At the r²SCAN level, Mg3Se2S [Immm, No. 71] shows a band center of the strongest IR absorption of 215 cm⁻¹, a band strength A of the most intense IR absorption of 591 km/mol, a sum of infrared (IR) band intensities of 3016 km/mol and a maximum polar-mode LO frequency ωLO of 355 cm⁻¹.
At the HSE06 level, LaMgRhSi2 [I-4m2] shows a theoretical E_gap of 0.00 eV.
At the r²SCAN+U level, Na2CuCO7S [P21/m, No. 11] shows a volume of 12.7 Å³/atom.
According to revPBE+D3, bowieite (Rh2S3) has a heat of formation of -0.61 eV per atom. As measured, it has a formation enthalpy of -243 kJ/mol, or -0.504 eV/atom (orthorhombic, 298 K).
According to PET-OMAD-S+D3(BJ) (machine-learned potential), GaAl5P6 [P-4m2] has a directionally averaged lattice thermal conductivity κL at 300 K of 40.94 W/(m K), a κL (⊥ c, 300 K) of 44.91 W/(m K), a lattice thermal conductivity parallel to c (300 K) of 32.98 W/(m K) and an average lattice thermal conductivity of the isotopically pure crystal at 300 K of 41.45 W/(m K).
According to r²SCAN, GaRuY2C [P4/mmm, No. 123] has a colour parameter L* of 78, a redness (a*) of 4, a CIELAB b* of -5 and a CIE 1976 a,b chroma of 7.
At the r²SCAN shifted to the HSE06 gap level, LiZnAsO4 [R3] shows an ordinary refractive index at 589 nm of 1.68 and a refractive index nc at 589 nm of 1.70.
At the r²SCAN+rVV10 level, Sn2AuAgSe4 [Fmm2, No. 42] shows a theoretical E_gap of 0.00 eV.
According to r²SCAN, In3Au2CuSc3 [P-62m, No. 189] has a theoretical Eg (with SOC) of 0.00 eV.
According to r²SCAN+rVV10, C20H17N3O3 [P1, No. 1] has a heat of formation of -0.07 eV per atom.
At the r²SCAN level, PrP3O9 [C2221] shows an electronic contribution to the dielectric constant of 2.65, a lattice contribution to the static dielectric constant of 4.08, a RI of 1.63, an optical anisotropy Δn of 0.054, a sub-bandgap reflectance of 0.057 and an αe of 15.1 Å³ per formula unit.
At the r²SCAN level, delafossite InCuO2 [R-3m, No. 166] shows a per-axis u_rms of O at T = 0 K of 5.3 pm, a per-axis u_rms of O at T = 300 K of 8.5 pm, a per-axis u_rms of Cu at T = 0 K of 5.0 pm, a per-axis u_rms of Cu at T = 300 K of 11.7 pm, a per-axis u_rms of In at T = 0 K of 3.4 pm and a per-axis u_rms of In at T = 300 K of 8.0 pm.
According to r²SCAN+rVV10 with HSE06 band edges, a Mo_V center in AgVO3·H2O [Pnma, No. 62] has a no-phonon line energy for hole trapping by the defect in charge state 0 of 2.28 eV, a dFC (hole capture, initial charge state 0) of 0.48 eV, a mean phonon energy Eph for capture of a hole by the 0 charge state of 117 meV, an emission peak energy for radiative hole capture in charge state 0 of 1.80 eV and a photoluminescence linewidth at 300 K for recombination of a valence-band hole with the defect in charge state 0 of 0.57 eV.
According to HSE06, Al2In3P3As2 [R3m, No. 160] (at 6 GPa) has a frequency of the lowest Γ-point optical mode (negative values denote imaginary frequencies) of 34.99 cm⁻¹.
At the HSE06 level, ordered In0.5Ga0.5Se [Fd-3m, No. 227] shows an electronic DOS in a window of about ±0.4 eV centered on the Fermi energy of 0.236 states/eV per atom.
According to r²SCAN, Zn3Ca2Si [Fmmm, No. 69] has a worst-axis resistivity scaling figure of merit ρ0 × λ of 21.4 ×10⁻¹⁶ Ω m².